- IrPt in P4/nmm, no. 129, neutral Pt monovacancy (VPt), 32-atom simulation cell: r²SCAN average outward movement of the atoms coordinating the defect site -0.057 Å, largest displacement of a host atom 0.091 Å
- Ag2CdGeSe2Te2 in Fmm2, no. 42: r2SCAN+rVV10 λ at the reflectance dip 530 nm, reflectivity at the dip 25 %
- Sc3MoO6 in R-3, at 600 K: r2SCAN+U phononic part of the thermal conductivity for heat flow along the crystallographic a axis 6.0 W/mK, LTC along the b-axis 6.0 W/mK, lattice thermal conductivity along [001] 6.2 W/mK
- Al5Co4InNi2 in I4/mmm, no. 139: PET-OMat-S (machine-learned potential) E_form -0.5 eV atom⁻¹
- amorphous bismuth niobium tantalum titanium oxide (Bi<sub>0.7</sub>Nb<sub>0.14</sub>Ta<sub>0.09</sub>Ti<sub>0.07</sub>O<sub>1.765</sub>): r2SCAN+rVV10 (remark: a learned potential made the glass; this method failed its lab check; its conductivities tend to be low) κAF(100 K) 0.301 W/mK, κAF(150 K) 0.399 W/mK, κAF(200 K) 0.472 W/mK, κAF(250 K) 0.524 W/mK, κAF(400 K) 0.606 W/mK, κAF(500 K) 0.632 W/mK
- F6NbSn in C2/m, no. 12: r²SCAN effective mass of holes at 11° to the bc-plane normal 3.1 mₑ, hole effective mass at 11° from the c axis 28 mₑ, hole effective mass along b 34 mₑ
- AgCl6Ta in R-3, no. 148: HISS (remark: without LO-TO splitting) highest Γ-point phonon frequency 393 1/cm
- PdRu4Zr5 in P4/mmm, no. 123, Mössbauer hyperfine parameters of 99Ru: r²SCAN ⟨δ⟩ relative to Ru metal -0.01 mm/s
- CsErZnSe3 in Cmcm, Er on Cs's site: r2SCAN+rVV10 with HSE06 band edges non-4f unpaired-electron count for net charge +2 0.00, non-4f unpaired-electron count for net charge 0 0.00, non-4f unpaired-electron count for net charge -1 1, non-4f unpaired-electron count for net charge -2 0.00
- AsKO5Pu in C2/c, no. 15: r²SCAN electron effective mass me* along the c direction 1.5 mₑ
- CuAu2InO6 in C2/c: r2SCAN + spin-orbit coupling (remark: The undoped crystal's own electrons and holes change the coefficient by 10 μV/K or more up to 10¹⁹ per cm³ at 600 K and up to 10²⁰ at 900 K, and the second set's often at heavier doping and lower temperature too. Those values, of which some even have their sign reversed, hang on the gap, and on giving electrons and holes the same relaxation time. r2SCAN usually makes a gap too narrow. HSE06 gives these bands a gap of 1.81 eV; The holes are so heavy that they may hop rather than move in bands, which the calculation assumes) intrinsic conductivity per unit relaxation time (σ/τ) along the best-conducting principal axis at T = 600 K 0.025 ×10¹⁸ per Ω m s, intrinsic conductivity per unit relaxation time (σ/τ) along the best-conducting principal axis at T = 900 K 0.35 ×10¹⁸ per Ω m s, undoped conductivity-to-relaxation-time ratio in the second most conductive principal direction at 600 K 0.022 ×10¹⁸ per Ω m s, undoped conductivity-to-relaxation-time ratio in the second most conductive principal direction at 900 K 0.28 ×10¹⁸ per Ω m s, undoped electrical conductivity over relaxation time along the third principal axis at 600 K 0.0055 ×10¹⁸ per Ω m s, undoped electrical conductivity over relaxation time along the third principal axis at 900 K 0.085 ×10¹⁸ per Ω m s
- antipolar orthorhombic O2Zr, free carriers (electrons): HSE06 + spin-orbit coupling Seebeck coefficient at room temperature and a carrier concentration of 1e+18 cm⁻³ -648 uV/K, Seebeck coefficient at room temperature and a carrier concentration of 1e+19 cm⁻³ -450 uV/K, Seebeck coefficient at room temperature and a carrier concentration of 1e+20 cm⁻³ -254 uV/K, Seebeck coefficient at room temperature and a carrier concentration of 1e+21 cm⁻³ -86 uV/K
- CaO7Sn2Sr2 in Cmc21, no. 36: HSE theoretical min. direct gap 4.61 eV
- Mg5Pd2Zn5 in Immm, no. 71: r²SCAN theoretical band gap Eg 0.0 eV
- Ga9Ir2 in Pc, no. 7: r²SCAN Ir 5d PDOS per atom integrated over occupied states 8.0, EF-referenced center of mass of the occupied Ir 5d partial DOS -3.54 eV, Ga 4s PDOS per atom integrated over occupied states 1.1, EF-referenced center of mass of the occupied Ga 4s partial DOS -6.49 eV, Ga 4p PDOS per atom integrated over occupied states 2.0, EF-referenced center of mass of the occupied Ga 4p partial DOS -4.34 eV
- CHf6N in P-31c, no. 163: r²SCAN magnetic moment 0.0 μB per atom
- Cmc21 K2Se3(010) on Fm-3m BaSe(100): r2SCAN+rVV10 with HSE06 band edges valence-band edge of the film above that of the substrate 0.258 eV, conduction-band edge of the film above that of the substrate -0.926 eV
- Cu5Ti in P-62m, no. 189, spin-orbit: if heavy: linear response in r2SCAN λ 0.39
- Br6H8N2Se in Fm-3m, no. 225: HSE theoretical band gap Eg 2.2 eV
- Br6CuK2Mn in I4/m, no. 87: HSE theoretical min. direct gap 1.34 eV
- Ca6O8V in Fm-3m, no. 225: Meep, on r2SCAN with the gap of HSE06 wire-grid polarisation extinction ratio for 193 nm light 9.1 dB, transmittance of the wire-grid polariser at a wavelength of 193 nm 57 %
- B2Rh5Sc2Si in P4/mbm, no. 127, p-type carriers: HSE06 + spin-orbit coupling Seebeck coefficient at 600 K and a carrier concentration of 1e+18 cm⁻³ -18 uV/K, Seebeck coefficient at 600 K and a carrier concentration of 1e+19 cm⁻³ -18 uV/K, Seebeck coefficient at 600 K and a carrier concentration of 1e+20 cm⁻³ -19 uV/K, Seebeck coefficient at 600 K and a carrier concentration of 1e+21 cm⁻³ -25 uV/K
- PtSi in I4/mcm, no. 140: PBEsol + spin-orbit coupling bulk resistivity at room temperature 24 μΩ-cm [experiment: PtSi (Pnma): resistivity 30 μΩ cm]
- Ag2Al2Se3S in C2, F on S's site, in the growth that favours it most: r2SCAN with HSE06 band edges energy of formation for net charge +1 with the electron chemical potential at the VBM 0.35 eV, energy of formation for net charge 0 with the electron chemical potential at the VBM 2.51 eV, energy of formation for net charge -1 with the electron chemical potential at the VBM 3.85 eV